DFT (r2SCAN) gives tetragonal Fe2Co4AlGa (P4/nmm, tetragonal) (remark: another spin order may be lower) a total magnetic moment of 10.15 μB/formula unit.
DFT (PBE) predicts that tetragonal Na5HoTe4 (I4_1/amd, tetragonal) (remark: 4f moments left out) has a magnetic moment of 0.00 μB per formula unit.
r2SCAN+rVV10 gives monoclinic RhSi3As3 (Cm, monoclinic) a net moment of 0.00 μB/formula unit.
rev-vdW-DF2 predicts that tetragonal Nb3Se2 (I4/mmm, tetragonal) has a net moment of 0.00 μB/formula unit.
DFT (r2SCAN) gives monoclinic CaPuO2Br (P2_1/m, monoclinic) a net moment of 0.00 μB per formula unit.
hybrid DFT (HSE06) gives monoclinic Cu2HgSiTe3S (Cm, monoclinic) a net moment of 0.00 μB/formula unit.
r2SCAN+rVV10 gives Hg2ZnF4 (C2/c) a total magnetic moment of 0.00 μB/formula unit.
DFT (PBE) gives cubic LiPt3O4 (Pm-3n, cubic) a total magnetic moment of 0.00 μB per formula unit.